HfPtS3Se (Cm, no. 8); HSE06+D3(BJ); calculated band gap: 0.8 eV
Al2AsBi (I-42d, no. 122); optB88-vdW; calculated smallest direct gap: 0.625 eV
magnesium metagermanate (R32, no. 155); r²SCAN; mean electron effective mass: 0.33 m_e
dichromium phosphide (Pnma, no. 62); r²SCAN; field gradient Vzz (P): -3.03 ×10²¹ V/m²; field gradient's asymmetry (P): 0.48
hexagonal MoTe2 (0001)/β-Ba2TiO4 (010) heterointerface; r²SCAN+rVV10 with HSE06 band edges; valence offset (film less substrate): 0.829 eV; conduction offset (film less substrate): -3.73 eV
Y(NH3)5(BH4)3 (P63, no. 173); r²SCAN+rVV10; electron density of states mass: 6.8 m_e; effective density of conduction states at 300 K: 4.4e+20 per cm³; distance to the next conduction band: 0.00 eV; hole mass: 2.4 m_e; hole density of states mass: 4.1 m_e; effective density of valence states at 300 K: 2.1e+20 per cm³
CuGeSiP3 (Cm, no. 8); r²SCAN; interband ε2 (3 eV): 18; interband ε2 (5 eV): 15
Y2Ir3GaSi4 (C222, no. 21), Pb dopant on a Si site (Pb_Si) (site 3 of 3), 1 out of 12; HSE06; density of states within about 0.4 eV of the Fermi level: 0.359 states/eV per atom
C10H12N2 (Cc, no. 9); r²SCAN+rVV10; hole mass (along a): 1.9 m_e; hole mass (along b): 9.5 m_e
Zr3C2N (I4/mmm, no. 139); MS-PBEl; formation energy: -1.2 eV/atom
Mg3Ag5In (P63/mcm, no. 193); r²SCAN; unscreened plasma energy of free electrons: 5.88 eV; least unscreened plasma energy over polarisations: 5.76 eV; lowest plasmon: 8.21 eV; plasmonic quality −ε1/ε2 at 633 nm: 1.1; sunlight absorbed by an opaque piece: 22 %; daylight through a 10 nm film: 22 %
MgCu2Se2 (R-3m), (10-11) surface, 10.0 Å film; MACE-MPA-0 (machine-learned potential); surface energy: 0.4 J/m2